Computed values

Na2Zn3F8 (C2/m); r²SCAN; energy above hull: 20 meV/atom; cohesive energy: 3.75 eV/atom; density: 3.91 g/cm³
Sn4GeTe4Se (R3m, no. 160); r²SCAN+rVV10; energy above hull: 28 meV/atom; cohesive energy: 3.32 eV/atom; density: 6.29 g/cm³; formation energy with spin-orbit coupling: -0.241 eV/atom
Ba5ZrN4F2 (Amm2, no. 38); r²SCAN; energy above hull: 35 meV/atom; cohesive energy: 4.85 eV/atom; density: 5.45 g/cm³
ZnPo (P63mc); r²SCAN+rVV10; energy above hull: 7 meV/atom; cohesive energy: 2.33 eV/atom; density: 7.33 g/cm³; formation energy with spin-orbit coupling: -0.164 eV/atom [experimental value: ZnPo (sphalerite, F-43m): density 7.2 g/cm³]